Computed values

crystal  symmetry  case  theory  remark  result
Ba2CaPt2  P4/mbm  -  DFT-r2SCAN  -  optical absorption per unit volume of a small spherical particle in water between 400 and 700 nm 15 μm²/μm³; optical absorption per unit volume of a small spherical particle in water between 700 and 1350 nm 8.4 μm²/μm³
I4/mmm SrGa4(112) deposited on C2/m Al2O3(100)  -  -  r2SCAN+rVV10  -  shortest interatomic distance across the interface 2.58 Å; interfacial dipole energy 0.69 eV
CaAu3Al7  R-3c  -  DFT-r2SCAN  -  interband part of Im ε(ω) at a photon energy of 0.5 eV 74; interband part of Im ε(ω) at a photon energy of 0.75 eV 40; interband part of Im ε(ω) at a photon energy of 1 eV 24; interband part of Im ε(ω) at a photon energy of 1.25 eV 21; interband part of Im ε(ω) at a photon energy of 1.5 eV 22; interband part of Im ε(ω) at a photon energy of 2 eV 29
CeZn  No. 221  -  DFT-r2SCAN  -  occupation n_5d per Ce atom 2.7; occupied Ce 5d band center relative to the Fermi level -1.62 eV; occupation n_4f per Ce atom 1.1; occupied Ce 4f band center relative to the Fermi level -0.42 eV; occupation n_3d per Zn atom 9.9; occupied Zn 3d band center relative to the Fermi level -7.18 eV
CaNiO3  No. 140  -  r2SCAN+U  -  site-projected magnetic moment of Ni 0.99 μ_B
LiHo3Ge2O8F2  No. 15  -  DFT-r2SCAN  -  rms displacement of Ge along the a axis at 298 K 0.068 Å; square root of the b-axis mean-square displacement of Ge at 298 K 0.059 Å; rms displacement of Ge along c at 298 K 0.064 Å; rms displacement of O along the a axis at 298 K 0.086 Å; square root of the b-axis mean-square displacement of O at 298 K 0.080 Å; rms displacement of O along c at 298 K 0.084 Å
monoclinic HfO2  -  (N_O–N_O) defect complex  DFT-r2SCAN  -  metastable ε(0/+) − E_v 2.17 eV; metastable ε(-/0) − E_v 1.98 eV; metastable ε(2-/-) − E_v 1.30 eV
Rb2NdErTe4  P2/m  -  DFT-HSE06  4f levels left out  calculated bandgap energy 1.89 eV
(01-12) hexagonal perovskite Ba5Nb4O15 surface  -  -  DFT-r2SCAN  -  surface energy per unit area 0.88 J/m2
BaPdGa2Ge  No. 107  -  DFT-r2SCAN  -  width of the hyperbolic frequency range 0.00 eV; average imaginary part of the interband relative permittivity (800–2500 nm) 20
Y2Sc2BCl5  No. 12  -  DFT-r2SCAN  -  principal component of the electric field gradient at the yttrium site 6.74 ×10²¹ V/m²; quadrupole asymmetry parameter for yttrium 0.56; principal component of the electric field gradient at the scandium site -3.91 ×10²¹ V/m²; quadrupole asymmetry parameter for scandium 0.29; magnitude of the Sc quadrupole coupling constant 20.8 MHz; highest NQR transition frequency for Sc 4.41 MHz
PbFCl-type BaClF  -  -  DFT-r2SCAN  -  splitting of the top two valence bands 0.00 eV
PbSn3Se2S2  No. 65  -  SOGGA11  -  enthalpy of formation -0.38 eV atom⁻¹
Rb6H4ClF  No. 12  -  DSH  -  calculated lowest direct band-gap energy E_dir 6.313 eV
RbCuO2  No. 63  -  DFT-r2SCAN  -  hole effective mass along c 1.1 m_e; effective mass of holes in the a direction 18 m_e; m*_h,b 22 m_e
Li5PO  No. 123  -  r2SCAN0  -  calculated lowest direct band-gap energy E_dir 3.108 eV
Ba2BiCuS5  No. 36  -  r2SCAN+rVV10  -  density of states at the Fermi level with spin-orbit coupling 0.41 per eV per atom
V3Mo3Ge2  No. 155  -  DFT-r2SCAN  -  magnitude of the Mo quadrupole coupling constant 4.01 MHz; highest NQR transition frequency for Mo 1.20 MHz; principal component of the electric field gradient at the germanium site 0.32 ×10²¹ V/m²; quadrupole asymmetry parameter for germanium 0.00; magnitude of the Ge quadrupole coupling constant 1.52 MHz; highest NQR transition frequency for Ge 0.253 MHz
rocksalt NaI  -  electron transport  r2SCAN + SOC  -  Seebeck coefficient at 600 K and a carrier concentration of 1e+18 cm⁻³ -420 μV/K; Seebeck coefficient at 600 K and a carrier concentration of 1e+19 cm⁻³ -229 μV/K; Seebeck coefficient at 600 K and a carrier concentration of 1e+20 cm⁻³ -79 μV/K
C8H12O4  No. 2  -  r2SCAN+rVV10  -  enthalpy of formation -0.41 eV atom⁻¹
Sr6Pd2Au  No. 162  -  DFT-r2SCAN  metallic, and in good metals electrons carry most of the heat  B/G 2.35; longitudinal acoustic velocity 3.01 km s⁻¹; transverse sound velocity 1.57 km s⁻¹; mean sound speed 1.75 km s⁻¹; Debye temperature T_D 153 K; minimum lattice thermal conductivity 0.29 W m-1 K-1
CaGe(BO3)2  No. 148  point defect Be_B, at the allowed chemical potentials that minimize its formation energy  r2SCAN with HSE06 band edges  further charges may be stable  E_form (E_F at midgap) 0.98 eV
RbCr3Te5  No. 12  -  r2SCAN+rVV10  -  net spin moment 0.33 Bohr magnetons per atom
Sc4Fe2O  I4/mmm  on the lattice of Sc4Ga2O  DFT-r2SCAN  -  net spin moment 0.45 Bohr magnetons per atom
LaOsGe3  I4mm  -  DFT-r2SCAN  -  La 5d projected DOS at the Fermi level (states/eV per La atom) 0.26; La 4f projected DOS at the Fermi level (states/eV per La atom) 0.11; Os 5d projected DOS at the Fermi level (states/eV per Os atom) 0.65; Ge 4s projected DOS at the Fermi level (states/eV per Ge atom) 0.048; Ge 4p projected DOS at the Fermi level (states/eV per Ge atom) 0.21
F-43m HoAuSn(100)/Pmn21 AgCd2GaS4(100) heterostructure  -  -  r2SCAN+rVV10 with HSE06 band edges  4f levels left out  valence band offset of HoAuSn with respect to AgCd2GaS4 2.00 eV; conduction band offset of HoAuSn with respect to AgCd2GaS4 -0.19 eV
Pd2AsSe  No. 14  -  DFT-r2SCAN  -  occupation n_4p per Se atom 4.4; occupied Se 4p band center relative to the Fermi level -3.90 eV
Cu2InAl3  No. 115  -  DFT-r2SCAN  -  principal component of the electric field gradient at the copper site 0.28 ×10²¹ V/m²; quadrupole asymmetry parameter for copper 0.81; magnitude of the Cu quadrupole coupling constant 1.51 MHz; highest NQR transition frequency for Cu 0.835 MHz; principal component of the electric field gradient at the indium site -0.80 ×10²¹ V/m²; quadrupole asymmetry parameter for indium 0.00
(101) Cu2ZrF8 surface  No. 97  14.1 Å thick layer  HISS  -  net spin moment 0.18 Bohr magnetons per atom
alumotantite (AlTaO4)  -  -  DFT-HSE06  -  calculated E_g (direct) 5.03 eV
Ba3SnS4  Pmm2  -  r2SCAN+rVV10  -  K 36.0 GPa
Sc2SnGe  No. 11  -  DFT-r2SCAN  -  interband part of Im ε(ω) at a photon energy of 0.5 eV 21; interband part of Im ε(ω) at a photon energy of 0.75 eV 27; interband part of Im ε(ω) at a photon energy of 1 eV 27; interband part of Im ε(ω) at a photon energy of 1.25 eV 18; interband part of Im ε(ω) at a photon energy of 1.5 eV 13; interband part of Im ε(ω) at a photon energy of 2 eV 16